At the DFT-PBEsol level, CuInSiTe4 [I-4] shows a unit cell volume (14 atoms) of 425.0 Å³ and a volume per atom of 30.36 Å³.
According to DFT (LDA), Li [Fm-3m] has a unit cell volume of 74.84 Å³ and a number of atoms in the cell of 4.
At the DFT-PBEsol level, Fe3Co2Ni2 [R3m] shows a unit cell volume (hexagonal axes) of 225.0 Å³ and a number of atoms in the cell of 21.
According to DFT-r2SCAN, Mg3TaN3 [Cmcm] has a unit cell volume (28 atoms) of 366.6 Å³.
At the r²SCAN+D4 level, TeO2 [Pnna] shows a unit cell volume of 348.0 Å³, a number of formula units Z of 8 and a volume per atom of 14.50 Å³.
According to r²SCAN+D4, PI5Cl3 [P-1] has a unit cell volume of 731.3 Å³, a number of formula units Z of 2 and a volume per atom of 40.63 Å³.
According to SevenNet-l3i5 (machine-learned potential), HfPdCu [I4mm] has a unit cell volume of 95.77 Å³ and a number of atoms in the cell of 6.
According to optB88-vdW, BaPdS2 [Cmcm] has a unit cell volume of 415.9 Å³ and a number of formula units Z of 4.